First-principles data

* Ag$_2$MgSiSe$_4$ in #121: AMSET without the carriers' screening of phonons (r2SCAN's bands fitted to HSE06's, with spin-orbit coupling) mobility of electrons at 600 K by AMSET 107 cm²/(V s), peak power factor with electrons at 600 K by AMSET 4.5 μW/(cm K²), Seebeck coefficient with 10¹⁹ electrons per cm³ at 600 K by AMSET -184 μV/K, peak figure of merit with electrons at 600 K for an assumed lattice 0.23, mobility of electrons at 600 K by AMSET along the second-best axis 108 cm²/(V s), rate at which polar phonons scatter electrons in the pure crystal at 600 K 77.4 per ps